Calculated properties

PtAu (10-10) (R-3m), 4.1 Å thick / PBEsol / surface energy: 1.60 J/m²
La2Pd2Cd (201) (P4/mbm) / r²SCAN / surface energy: 0.90 J/m²
LuZr2Mo6 (P-3m1), (0001) surface, another cut / PBE / surface energy: 2.12 J/m²
L12 MgAg3 (111), 4.7 Å thick / LDA (remark: doubtful: it includes the strain energy of another functional's geometry) / surface energy: 1.09 J/m²
BaNiSi2 (111) (Cmcm), treated as non-magnetic / r²SCAN / surface energy: 0.66 J/m²
TiMoC (P3m1), (11-20) surface, 6.0 Å film / PET-OMat-S (machine-learned potential) / surface energy: 3.00 J/m²
BaNiSn2 (110) (Cmcm), treated as non-magnetic / r²SCAN / surface energy: 0.64 J/m²
LiBa3N (11-20) (P6_3/mmc) / PBE / surface energy: 0.28 J/m²
VW (010) (Cmmm), 8.8 Å thick / PBEsol / surface energy: 3.16 J/m²
PtCd (101) (P4/mmm) / PBE / surface energy: 0.99 J/m²
Os2Al3 (001) (I4/mmm) / r²SCAN / surface energy: 1.53 J/m²
Sr2Rh5B4 (010) (Fmmm) / r²SCAN / surface energy: 1.60 J/m²
Th2N2Te (01-12) (P-3m1) / r2SCAN+rVV10 / surface energy: 1.08 J/m²
Ni3Te2 (P21/m), (001) surface, no spin / r²SCAN / surface energy: 0.29 J/m²
KIn2Ga2 (100) (I4/mmm), 4.6 Å thick / PET-OMAD-S (machine-learned potential) / surface energy: 0.48 J/m²
Pt2CdSn (11-20) (P-6m2), 4.1 Å thick / PET-OMAD-S (machine-learned potential) / surface energy: 1.10 J/m²